Calculated properties

MoSeS [#12]
functional: SevenNet-0+D3(BJ) (machine-learned potential)
cell volume: 453.0 Å³
number of formula units Z: 8

CsIBr₂ [#166]
functional: MACE-MPA-0 (machine-learned potential)
cell volume (hexagonal axes): 513.3 Å³
number of atoms in the cell: 12

MoHf₂N [#71]
functional: PBEsol
cell volume: 125.7 Å³
number of formula units Z: 2

RbF [Fm-3m]
functional: PBE
cell volume: 183.7 Å³
number of atoms in the cell: 8
volume per atom: 22.96 Å³

WAl₂O₆ [#136]
functional: r²SCAN
cell volume (18 atoms): 173.2 Å³

Cu₃AuPd₂ [#123]
functional: r2SCAN+SOC
cell volume: 81.47 Å³
number of atoms in the cell: 6

Ho₃PbTe₂ [#71]
functional: r2SCAN+rVV10
cell volume: 346.7 Å³
number of atoms in the cell: 12
volume per atom: 28.89 Å³

LuYO₃ [#155]
functional: r2SCAN+D3(BJ)-ATM
cell volume (hexagonal axes): 419.4 Å³
number of atoms in the cell: 30

Zn₅Ni₄Cu [#123]
functional: r²SCAN
cell volume (Z = 1): 117.4 Å³

matlockite-type SrClF [#129]
functional: r2SCANh
cell volume (6 atoms): 118.3 Å³

Au₃NO₃Se [#161]
functional: r²SCAN
cell volume (hexagonal axes, 48 atoms): 757.9 Å³

GaCr [#227]
functional: r2SCAN+rVV10
cell volume (16 atoms): 227.7 Å³
volume per atom: 14.23 Å³

AgCu₃Zn₄ [#166]
functional: r²SCAN
cell volume (hexagonal axes, Z = 3): 319.9 Å³

Au₂Sc₂Ba₂TeSe₅ [#6]
functional: r²SCAN
cell volume: 325.4 Å³
number of formula units Z: 1
volume per atom: 27.12 Å³

Nb₂SnNiO₈ [#12]
functional: PET-OMat-S (machine-learned potential)
cell volume (24 atoms): 341.5 Å³

Ag₂NbBaSb₄ [#99]
functional: PBEsol
cell volume: 204.8 Å³
number of formula units Z: 1

Cu₃Li₂KP₂ [#166]
functional: r²SCAN
cell volume (hexagonal axes): 420.5 Å³
number of formula units Z: 3

CoCu [P-6m2]
functional: PBE
cell volume: 22.84 Å³
number of atoms in the cell: 2

AlWZrC [#187]
functional: SevenNet-l3i5 (machine-learned potential)
cell volume (8 atoms): 120.6 Å³

rock-salt LaP [#225]
functional: PBEsol
cell volume: 214.1 Å³
number of atoms in the cell: 8

TaLuPbSrO₆ [#146]
functional: r²SCAN
cell volume (hexagonal axes): 421.8 Å³
number of atoms in the cell: 30

Zn₃S₂Se [#9]
functional: Stillinger-Weber (force field)
cell volume (24 atoms): 504.6 Å³

Ga₄SbAs₃ [#215]
functional: r²SCAN
cell volume (8 atoms): 193.8 Å³
volume per atom: 24.23 Å³

In [Fm-3m]
functional: PBE
cell volume: 109.5 Å³
number of atoms in the cell: 4